Simulation summary

| compound | method | remark | result |
|---|---|---|---|
| SiO₂/HfO₂ (amorphous, oxide dipole layer with Ga/Al = 75/25) | r²SCAN | a learned potential made the glass | added thickness 2.04 Å; E_form per cation w.r.t. crystalline oxide 0.319 eV |
| C2/m Ni3Sn4(100) on Pnma BaCO3(001) | r2SCAN+rVV10 | - | shortest film–substrate distance 1.98 Å |